Simulation summary

Calculations on Ca2SbCl (space group I41/amd) with HSEsol yield a calculated Eg^dir of 1.59 eV, a calculated SOC-corrected band gap of 1.56 eV, a crystallographic density Dx of 3.41 g/cm^3 and an E_compound − E_competing phases of 79 meV/atom. With HSE, we obtain for BaCaPb (space group Pnma) a calculated Eg^dir of 0.66 eV. With HSE, we obtain for CuNiO2 (space group C2/m, monoclinic) a calculated Eg^dir of 3.48 eV. Calculations on CaNaO3Sc (space group C2/m, monoclinic) with r²SCAN yield a calculated Eg^dir of 4.60 eV.